Simulation summary

When A15 V3Sb (space group Pm-3n) is calculated with DFT (r2SCAN), the ω_p is 1.8 eV, the rms Fermi velocity √⟨v_F²⟩ is 0.20 ×10⁶ m/s, the spin-summed density of states at the Fermi energy is 0.46 per eV per atom, the λ_e-ph is 0.47, the transport EPC parameter is 0.44 and the energy below which phonons contribute 50% of the transport coupling constant λ_tr is 29 meV. We ran DFT (r2SCAN) on SrRu2P2 (space group I4/mmm) and found that its ω_p (E ∥ a) is 4.0 eV and its c-axis plasma frequency is 3.4 eV. We ran PBEsol with spin–orbit coupling on Hf2Zr2C3 (space group C2/m) and found that its ω_p is 3.6 eV, its rms Fermi velocity √⟨v_F²⟩ is 0.46 ×10⁶ m/s, its logarithmic average phonon frequency ω_log is 34 meV, its λ-weighted rms phonon frequency √⟨ω²⟩ is 47 meV, its Eliashberg function moment 2∫ω α²F(ω) dω is 660 meV² and its energy below which phonons contribute 50% of the EPC constant λ is 29 meV. We ran DFT (r2SCAN) on Y4PSe2S (space group P2/m) and found that its ω_p is 4.0 eV, its rms Fermi velocity √⟨v_F²⟩ is 0.64 ×10⁶ m/s, its logarithmic average phonon frequency ω_log is 17 meV, its λ-weighted rms phonon frequency √⟨ω²⟩ is 20 meV, its Eliashberg function moment 2∫ω α²F(ω) dω is 130 meV² and its energy below which phonons contribute 50% of the EPC constant λ is 16 meV. When Ta4CuGe (space group I422) is calculated with PBEsol with spin–orbit coupling, the ω_p is 3.4 eV, the rms Fermi velocity √⟨v_F²⟩ is 0.36 ×10⁶ m/s, the spin-summed density of states at the Fermi energy is 0.56 per eV per atom, the λ_e-ph is 0.40, the transport EPC parameter is 0.42 and the energy below which phonons contribute 50% of the transport coupling constant λ_tr is 13 meV. When PrRhIn (space group P-62m) is calculated with DFT (r2SCAN), the ω_p is 3.4 eV, the rms Fermi velocity √⟨v_F²⟩ is 0.37 ×10⁶ m/s, the spin-summed density of states at the Fermi energy is 0.72 per eV per atom, the λ_e-ph is 0.65, the transport EPC parameter is 0.71 and the energy below which phonons contribute 50% of the transport coupling constant λ_tr is 10 meV. When Bi2AsTe (space group R-3m) is calculated with PBEsol with spin–orbit coupling, the ω_p (E ∥ a) is 6.7 eV and the c-axis plasma frequency is 5.4 eV. When Rh3Zn2Sn (space group P-3m1) is calculated with DFT (r2SCAN), the ω_p is 4.6 eV, the rms Fermi velocity √⟨v_F²⟩ is 0.67 ×10⁶ m/s, the spin-summed density of states at the Fermi energy is 0.26 per eV per atom, the λ_e-ph is 0.07, the transport EPC parameter is 0.09 and the energy below which phonons contribute 50% of the transport coupling constant λ_tr is 16 meV. We ran DFT (r2SCAN) on Sc4PdPt2Zn (space group R-3m) and found that its ω_p is 4.8 eV, its rms Fermi velocity √⟨v_F²⟩ is 0.52 ×10⁶ m/s, its spin-summed density of states at the Fermi energy is 0.59 per eV per atom, its λ_e-ph is 0.55, its transport EPC parameter is 0.56 and its energy below which phonons contribute 50% of the transport coupling constant λ_tr is 6.7 meV. When Ba4CaMg3 (space group Pmmm) is calculated with DFT (r2SCAN), the ω_p (E ∥ a) is 3.0 eV, the plasma energy ħω_p in the b direction is 2.5 eV and the c-axis plasma frequency is 2.3 eV. We ran DFT (r2SCAN) on TiNb2B2 (space group P4/mbm) and found that its ω_p (E ∥ a) is 4.3 eV and its c-axis plasma frequency is 4.8 eV. We ran DFT (r2SCAN) on NdMgPt (space group P-62m) and found that its ω_p is 3.5 eV, its rms Fermi velocity √⟨v_F²⟩ is 0.34 ×10⁶ m/s, its spin-summed density of states at the Fermi energy is 0.92 per eV per atom, its λ_e-ph is 0.77, its transport EPC parameter is 0.74 and its energy below which phonons contribute 50% of the transport coupling constant λ_tr is 10 meV. When ZrCo2Si2 (space group I4/mmm) is calculated with DFT (r2SCAN), the ω_p (E ∥ a) is 3.8 eV and the c-axis plasma frequency is 5.6 eV. We ran DFT (r2SCAN) on alpha′-Ag3In and found that its ω_p is 8.6 eV, its rms Fermi velocity √⟨v_F²⟩ is 1.34 ×10⁶ m/s, its logarithmic average phonon frequency ω_log is 8.5 meV, its λ-weighted rms phonon frequency √⟨ω²⟩ is 10 meV, its Eliashberg function moment 2∫ω α²F(ω) dω is 39 meV² and its energy below which phonons contribute 50% of the EPC constant λ is 9.0 meV. We ran DFT (r2SCAN) on Pd3Te2 (space group Cmcm) and found that its ω_p is 4.8 eV, its rms Fermi velocity √⟨v_F²⟩ is 0.58 ×10⁶ m/s, its spin-summed density of states at the Fermi energy is 0.52 per eV per atom, its λ_e-ph is 0.74, its transport EPC parameter is 0.76 and its energy below which phonons contribute 50% of the transport coupling constant λ_tr is 8.8 meV. We ran DFT (r2SCAN) on CuGeAsTe (space group R3m) and found that its ω_p is 2.6 eV, its rms Fermi velocity √⟨v_F²⟩ is 0.51 ×10⁶ m/s, its spin-summed density of states at the Fermi energy is 0.24 per eV per atom, its λ_e-ph is 0.27, its transport EPC parameter is 0.30 and its energy below which phonons contribute 50% of the transport coupling constant λ_tr is 12 meV.